First-principles data

At the r2SCAN meta-GGA level, the (11-20) surface of Y2Mg2Si2Te [R3m] (remark: on (11−20), with the saddle 0.26 eV below the gas) shows a barrier to splitting gaseous NH3 in r2SCAN of 0.00 eV.

According to r2SCAN meta-GGA, the (10-1) surface of Ca2HgGa [P2_1/m] (remark: on (10−1), N next to Ca, H to Ca and Hg) has a barrier to splitting gaseous NH3 in r2SCAN of 0.13 eV, a barrier to splitting adsorbed NH3 in r2SCAN of 0.92 eV and a transition-state energy for splitting NH3 in r2SCAN of 0.13 eV.